Calculated properties

With PET-OMat-S (machine-learned potential), we obtain for hafnium(IV) oxide (P4_2/nmc) a cell volume V (6 atoms) of 67.50 Å³ and a volume per atom of 11.25 Å³.
With PW91, we obtain for rhombohedral Sb (R-3m) a unit cell volume (hexagonal axes) of 189.6 Å³ and a number of atoms in the cell of 6.
With r2SCAN+U, we obtain for AgCo2F6 (C2/m) a volume of the unit cell (Z = 2) of 230.0 Å³.
Calculations on Pd2CuAuZn (Cmcm) with DFT-HSE06 yield a conventional cell volume of 293.7 Å³ and a number of atoms in the cell of 20.
With PET-OMat-S (machine-learned potential), we obtain for Rh3PtAl4 (R-3m) a cell volume V (hexagonal axes, Z = 3) of 332.0 Å³.
Calculations on Bi4SSeTe4 (C2/m) with GFN1-xTB (tight binding) yield a unit cell volume of 556.9 Å³ and a number of formula units Z of 2.
Calculations on Co2NiSi6 (P-3m1) with MACE-MPA-0 (machine-learned potential) yield a unit cell volume (9 atoms) of 117.7 Å³.
With r2SCAN+rVV10, we obtain for orthorhombic CZGeS a volume of the unit cell of 293.1 Å³ and a number of formula units Z of 2.
With DFT-PBEsol, we obtain for CsAcTe2 (P6_3/mmc) a cell volume of 354.0 Å³ and a number of formula units Z of 2.
With DFT-PBE, we obtain for pyrochlore LHO a cell volume (88 atoms) of 1261 Å³ and a volume per atom of 14.33 Å³.
With DFT-r2SCAN, we obtain for dinickel germanide (P6_3/mmc) a unit cell volume of 69.00 Å³ and a number of formula units Z of 2.
With DFT-r2SCAN, we obtain for In4GaP2As3 (R3m) a unit cell volume (hexagonal axes, 30 atoms) of 787.4 Å³.
With PBE+D3(BJ), we obtain for BiSbI (Cm) a unit cell volume of 831.0 Å³ and a number of formula units Z of 8.
With HSE12s, we obtain for Ga2PSb (C2/m) a volume of the conventional unit cell of 160.2 Å³ and a number of formula units Z of 2.
Calculations on BaCaZnP2 (Cmc21) with DFT-PBEsol yield a unit cell volume of 479.1 Å³ and a number of formula units Z of 4.
With DFT-r2SCAN, we obtain for ZnBeGe2N4 (Pc) a conventional cell volume (16 atoms) of 163.8 Å³.